Calculated properties

optB88-vdW predicts that clinopyroxene CrGe2LiO6 (P21/c) has a calculated band gap of 1.85 eV.
r2SCAN gives Ba2HfN4Ti (P4mm) a calculated band gap of 1.22 eV.